Compound, Symmetry, Functional, Remark, Result
TaTe2, P-6m2, r2SCAN+rVV10, -, cell volume V (12 atoms) 331.1 Å³
Cs2S2O6, P63mc, PBE, -, volume of the unit cell (20 atoms) 451.6 Å³; volume per atom 22.58 Å³
Cs2Ru4AsP3, Amm2, PBEsol, -, volume of the conventional unit cell 449.9 Å³; number of atoms in the cell 20
Y3NiHfN5, P21/c, r2SCAN, -, unit cell volume 506.0 Å³; number of atoms in the cell 40
AgCuAs2Te2, Pmn21, PET-OMat-S (machine-learned potential), -, cell volume V 330.0 Å³; number of formula units Z 2; volume per atom 27.50 Å³
BaBi2O4, C2/m, r2SCAN, -, unit cell volume 603.4 Å³; number of atoms in the cell 28
NaAsSe2, Cm, PET-OMAD-S (machine-learned potential), -, unit cell volume (Z = 2) 193.0 Å³
Ta2S5, Cmmm, SevenNet-l3i5 (machine-learned potential), -, volume of the conventional unit cell 352.0 Å³; number of formula units Z 2
GaSb, P2/m, mBEEF, -, unit cell volume 45.24 Å³; number of atoms in the cell 2; volume per atom 22.62 Å³
rock salt LaN, Fm-3m, r2SCAN, -, volume of the conventional unit cell 149.4 Å³; number of atoms in the cell 8; volume per atom 18.67 Å³
NbW7, P4/mmm, r2SCAN, -, volume of the conventional unit cell 129.0 Å³; number of atoms in the cell 8
Er3Rh5Al2, R-3m, r2SCAN, -, unit cell volume (hexagonal axes) 504.0 Å³; number of atoms in the cell 30
Sn2S3Te, Ima2, rSCAN, -, unit cell volume 625.6 Å³; number of atoms in the cell 24
HfSn, P213, r2SCAN, -, cell volume V (8 atoms) 179.7 Å³; volume per atom 22.46 Å³
ScTiIn, Cmcm, r2SCAN, -, conventional cell volume 250.8 Å³; number of atoms in the cell 12; volume per atom 20.90 Å³
rock-salt ZrN, Fm-3m, PBEsol, doubtful, volume of the conventional unit cell 93.84 Å³; number of atoms in the cell 8
RbMo6Se7, R-3, r2SCAN, -, "cell volume (hexagonal axes, Z = 6) 2018 Å³"
LaYO2, R-3m, PBEsol, -, "unit cell volume (hexagonal axes, 12 atoms) 224.5 Å³"
BaGaSn3, I4mm, r2SCAN, -, cell volume (10 atoms) 296.2 Å³
K2TeI2Br2, Amm2, HSE06, -, unit cell volume 1187 Å³; number of formula units Z 4
Cs2HBr, R-3m, r2SCAN, -, unit cell volume (hexagonal axes) 488.8 Å³; number of atoms in the cell 12
ZrTiGa2, Pmmm, r2SCAN, -, volume of the conventional unit cell 68.52 Å³; number of formula units Z 1
CoNi3S4, P-43m, PET-OMat-S (machine-learned potential), -, volume of the conventional unit cell (Z = 1) 134.7 Å³
ZnAlPS, R3m, r2SCAN, -, unit cell volume (hexagonal axes) 239.8 Å³; number of formula units Z 3
W2SeO9, Cmmm, PBE, -, conventional cell volume (Z = 2) 346.2 Å³
CdZn4Te4S, I-4, r2SCAN, -, unit cell volume 552.6 Å³; number of formula units Z 2
RbCN, Pmmn, TM, -, conventional cell volume 152.6 Å³; number of formula units Z 2
K2SnHfTeSe3, Pm, SevenNet-l3i5 (machine-learned potential), -, unit cell volume 246.2 Å³; number of formula units Z 1
CdSiN2, I-42d, vdW-DF2, -, cell volume V 202.5 Å³; number of atoms in the cell 16
Cd5S2Se3, Imm2, PET-MAD-S 1.6 (machine-learned potential), -, cell volume 547.5 Å³; number of formula units Z 2
Ni2Ge, P63/mmc, revPBE, -, unit-cell volume (Z = 2) 73.09 Å³; volume per atom 12.18 Å³
Rb2PaI4Cl2, C2/m, r2SCAN+rVV10, -, cell volume (18 atoms) 712.3 Å³; volume per atom 39.57 Å³